Simulation summary

GaNi in C2/m by r²SCAN => L* (CIELAB colour) 75, a* 5, CIE 1976 b* coordinate 7, C*<sub>ab</sub> 8
Sr2AuZn2 in C2/m by r²SCAN => L* (CIELAB colour) 83, a* 3, CIE 1976 b* coordinate 5, C*<sub>ab</sub> 6
FeNb<sub>2</sub>Pt in P4/mmm by r²SCAN => L* (CIELAB colour) 81, a* 1, CIE 1976 b* coordinate 1, C*<sub>ab</sub> 1
AlGa<sub>3</sub>Sr in I4mm by r²SCAN => L* (CIELAB colour) 81, a* 1, CIE 1976 b* coordinate -2, C*<sub>ab</sub> 2
IrSn<sub>4</sub>Y<sub>2</sub> in Amm2 by r²SCAN => L* (CIELAB colour) 77, a* 0.00, CIE 1976 b* coordinate 0.00, C*<sub>ab</sub> 0.00
GaLaRu in Pnma by r²SCAN => L* (CIELAB colour) 81, a* 2, CIE 1976 b* coordinate 1, C*<sub>ab</sub> 2
As<sub>3</sub>GaLa<sub>2</sub>Pd<sub>4</sub> in P-4m2 by r²SCAN => L* (CIELAB colour) 72, a* -3, CIE 1976 b* coordinate 3, C*<sub>ab</sub> 4
InNiZr in Pmma by r²SCAN => L* (CIELAB colour) 78, a* -1, CIE 1976 b* coordinate 0.00, C*<sub>ab</sub> 1
Co<sub>3</sub>Rh<sub>2</sub> in Immm by r²SCAN => L* (CIELAB colour) 85, a* 0.00, CIE 1976 b* coordinate 2, C*<sub>ab</sub> 2
CaRh<sub>2</sub>Zn<sub>4</sub> in P4<sub>2</sub>/mnm by r²SCAN => L* (CIELAB colour) 81, a* -1, CIE 1976 b* coordinate 5, C*<sub>ab</sub> 5
Ag<sub>2</sub>PdZn<sub>3</sub> in Cmmm by r²SCAN => L* (CIELAB colour) 95, a* -10, CIE 1976 b* coordinate 42, C*<sub>ab</sub> 43
Ba<sub>3</sub>Ir<sub>2</sub>Si<sub>4</sub> in C2/m by r²SCAN => L* (CIELAB colour) 67, a* 1, CIE 1976 b* coordinate 3, C*<sub>ab</sub> 3